First-principles data

NaLuS₂(0001) (R3̄m) on a CdO(100) (Fm3̄m) substrate; r²SCAN+rVV10; work of separation W_sep: 0.60 J/m^2; minimum distance across the interface d_min: 2.20 angstrom; interface dipole barrier: -1.55 eV